Calculations on orthorhombic TiNaF4 (Pbcn) with r2SCAN+U yield a volume of the conventional unit cell of 316.8 Å³ and a number of formula units Z of 4.

Calculations on monoclinic TiMn3Mg2S8 (C2/m) with r2SCAN yield a volume of the conventional unit cell of 551.6 Å³, a number of formula units Z of 2 and a volume per atom of 19.70 Å³.

Calculations on hexagonal La2O2S with SCAN yield a volume of the conventional unit cell of 98.60 Å³ and a number of atoms in the cell of 5.

With r2SCAN+rVV10, we obtain for tetragonal GeO (P4/nmm) a volume of the conventional unit cell of 54.56 Å³ and a number of formula units Z of 2.